Boltzmann equation in r²SCAN+rVV10 run on rhombohedral CrGeS3 (space group No. 148), temperature: 300 (remark: without scattering by spins) finished: mean lattice thermal conductivity in r2SCAN with dispersion forces at 300 K = 20.4 W/(m K), lattice thermal conductivity in its worst direction at 300 K by the Boltzmann equation in r2SCAN = 3.13 W/(m K), ratio of the best direction's lattice thermal conductivity to the worst's at 300 K by the Boltzmann equation in r2SCAN = 9.28